Computed values

r²SCAN gives NZP-type CsHf2(PO4)3 a formation energy of -3.00 eV per atom.
r²SCAN predicts that Na5PuO6 (space group C2/m) has a formation energy of -2.17 eV per atom.
r2SCAN+rVV10 gives AgAlGeTe4 (space group #82) a formation energy of -0.25 eV per atom.
r2SCAN+D3(BJ)-ATM gives Cs2TlPO4 (space group #44) a formation energy of -2.14 eV per atom.
RPA predicts that TmAu3 (space group #59) (on the r2SCAN structure) has a formation energy of -0.74 eV per atom.
r2SCAN+U gives K3CeNb2O8 (space group #164) a formation energy of -2.89 eV per atom.
HSE06 predicts that Pd3Al2 (space group I4/mmm) has a formation energy of -1.02 eV per atom.
r²SCAN gives Fe2VGe (space group Fm-3m) a formation energy of -0.14 eV per atom.
r²SCAN gives SrLa4ON4 (space group #87) a formation energy of -1.80 eV per atom.
SevenNet-l3i5 (machine-learned potential) gives SrLa2RuO6 (space group #148) a formation energy of -2.52 eV per atom.
r²SCAN gives Li4Tb3TmSe8 (space group #166) a formation energy of -1.96 eV per atom.
r²SCAN predicts that CaAl2Bi2 (space group #166) has a formation energy of -0.34 eV per atom.
HSE06 predicts that AuAg5Zn6 (space group #65) (remark: doubtful: it includes the strain energy of another functional's geometry) has a formation energy of -0.10 eV per atom.
LDA gives ScAl2N3 (space group #44) a formation energy of -1.69 eV per atom.
r²SCAN gives La3AgSiSe7 (space group P63) a formation energy of -1.68 eV per atom.
MS2 predicts that SnSb3 (space group #166) has a formation energy of -0.02 eV per atom.